First-principles data

## HfSiTe in #129
DFT-PBEsol results
electrical resistivity of a square nanowire 8 nm wide at 300 K: 41.9 μΩ·cm